DFT results

Q: What does optPBE-vdW give for MoFe4 (I4/m)?
A: The unit cell volume (10 atoms) is 123.7 Å³.

Task: estimate the r²SCAN result for BaPt (P63/mmc).
Answer: unit cell volume 122.0 Å³, number of formula units Z 2 and volume per atom 30.49 Å³